Simulation summary

r2SCAN+rVV10 run on Ru4RhNi [P3m1], external pressure of 7.5 GPa finished: density of electronic states g(E) within roughly 0.2 eV on either side of the Fermi level = 0.935 states/eV per atom
PBEsol+U+D3(BJ) run on UNCl [P4/nmm] (remark: doubtful: it relaxed to a cell whose proportions differ from the given one's by over 8%) finished: density of electronic states g(E) within roughly 0.2 eV on either side of the Fermi level = 0.339 states/eV per atom, spin polarization P close to the Fermi level = 100 %, maximum site-projected spin moment = 1.766 μ_B
r2SCAN run on Y3CoZn2 [P4/mmm] finished: density of electronic states g(E) within roughly 0.2 eV on either side of the Fermi level = 0.631 states/eV per atom, spin polarization P close to the Fermi level = -10.75 %, Hill-averaged shear modulus GH = 38.99 GPa, Young's modulus (Voigt–Reuss–Hill average) = 98.14 GPa, C11 = 111.3 GPa, C12 = 43.81 GPa
LDA run on YTaGa [P4/nmm] finished: density of electronic states g(E) within roughly 0.2 eV on either side of the Fermi level = 0.808 states/eV per atom
AM05 run on Y2ZnIn [P4/mmm] finished: density of electronic states g(E) within roughly 0.2 eV on either side of the Fermi level = 0.742 states/eV per atom, mean Fermi velocity ⟨vF⟩ = 3.219 10⁵ m/s
HSE06 run on BaNiAuP [P4/nmm] finished: density of electronic states g(E) within roughly 0.2 eV on either side of the Fermi level = 0.515 states/eV per atom
vdW-DF-cx run on SrLaAgSn [F-43m] finished: density of electronic states g(E) within roughly 0.2 eV on either side of the Fermi level = 0.522 states/eV per atom, mean Fermi velocity ⟨vF⟩ = 3.363 10⁵ m/s
WC run on UPtGa5 [P4/mmm] finished: density of electronic states g(E) within roughly 0.2 eV on either side of the Fermi level = 0.889 states/eV per atom, spin polarization P close to the Fermi level = 56.45 %
PBEsol run on rock salt HgSe [Fm-3m], external pressure of 6 GPa finished: density of electronic states g(E) within roughly 0.2 eV on either side of the Fermi level = 0.456 states/eV per atom, mean Fermi velocity ⟨vF⟩ = 7.522 10⁵ m/s
LDA run on CoNi5 [P-62m] finished: density of electronic states g(E) within roughly 0.2 eV on either side of the Fermi level = 1.518 states/eV per atom, spin polarization P close to the Fermi level = -79.39 %, maximum site-projected spin moment = 1.662 μ_B
GW (G0W0@PBEsol) run on V2AuAl [I4/mmm] finished: density of electronic states g(E) within roughly 0.2 eV on either side of the Fermi level = 0.614 states/eV per atom
vdW-DF3-opt1 run on Sc2GeTe [R-3m] finished: density of electronic states g(E) within roughly 0.2 eV on either side of the Fermi level = 0.183 states/eV per atom, mean Fermi velocity ⟨vF⟩ = 5.826 10⁵ m/s
PBEsol run on Pb [Pm-3n] (remark: doubtful: the k-mesh, or the interpolation on it, may be too coarse) finished: density of electronic states g(E) within roughly 0.2 eV on either side of the Fermi level = 0.638 states/eV per atom
rev-vdW-DF2 run on PtRh2Al4 [Cmmm] finished: density of electronic states g(E) within roughly 0.2 eV on either side of the Fermi level = 0.337 states/eV per atom
HSE12 run on RuTiAl [I4mm] finished: density of electronic states g(E) within roughly 0.2 eV on either side of the Fermi level = 0.147 states/eV per atom, spin polarization P close to the Fermi level = 99.65 %, maximum site-projected spin moment = 0.718 μ_B
HSE06 run on Sc2ZrIn [P4/mmm], (001)-plane biaxial strain: +2% finished: density of electronic states g(E) within roughly 0.2 eV on either side of the Fermi level = 0.738 states/eV per atom, mean Fermi velocity ⟨vF⟩ = 3.923 10⁵ m/s, strain energy = 4.161 meV atom⁻¹, average in-plane stress (tensile positive) = 1.473 GPa